| crystal | space group | theory | valence-band separation E_v1 − E_v2 within the VBM spin channel [eV] |
|---|---|---|---|
| cubic perovskite potassium nickel trifluoride | - | r2SCAN+U | 0.00 |
| Cs2InTiI6 | C2/m | r2SCAN+U+rVV10 | 0.13 |
| Sr2Cu(BO3)2 | C2/m | r2SCAN | 0.29 |